Simulation summary

- HfZrTaSe₆ (space group P3m1): rev-vdW-DF2 conventional cell volume (9 atoms) 214.2 Å³
- Zn₃AlCrN₄ (space group P3m1): r2SCAN cell volume 96.39 Å³, number of atoms in the cell 9, volume per atom 10.71 Å³
- TaRh2Al (space group P4/mmm): HSE06 unit cell volume (4 atoms) 57.07 Å³
- MgCr2O4 (space group Cmcm): optB88-vdW cell volume V (Z = 4) 262.9 Å³, volume per atom 9.390 Å³
- ScSbO₃ (space group R3m): HSE06 unit cell volume (hexagonal axes) 223.1 Å³, number of formula units Z 3, volume per atom 14.87 Å³
- Rb₂Mg₂PSb (space group P4mm): PET-OMat-S (machine-learned potential) unit-cell volume (6 atoms) 186.7 Å³
- Sn4ZnSe5 (space group I4): r2SCAN unit cell volume 531.4 Å³, number of formula units Z 2
- Sr₇Cu₈ZnO₁₆ (space group Fmm2): r²SCAN+U volume of the conventional unit cell (128 atoms) 1661 Å³, volume per atom 12.98 Å³
- CuAsSe (space group Pnma): PBEsol conventional cell volume 251.9 Å³, number of formula units Z 4
- As₂TeSeS (space group P2₁/c): optB86b-vdW cell volume V (Z = 4) 524.2 Å³
- Ti₃VW₂Rh₃Ga₃ (space group Imm2): HISS (remark: not the ground state) volume of the conventional unit cell 350.6 Å³, number of atoms in the cell 24
- TaNbRh6 (space group P4/mmm): PBEsol cell volume 114.4 Å³, number of formula units Z 1, volume per atom 14.30 Å³
- cubic perovskite BZO: HSE06 volume of the unit cell 73.73 Å³, number of formula units Z 1
- ScPd5P (space group P4/mmm): r²SCAN+D3(BJ) unit-cell volume (Z = 1) 105.6 Å³, volume per atom 15.08 Å³
- CsRb₄Br₅ (space group Immm): HSE06 cell volume V 878.4 Å³, number of formula units Z 2
- CaNiCuP₂ (space group I4̄m2): r2SCAN unit cell volume (Z = 2) 146.3 Å³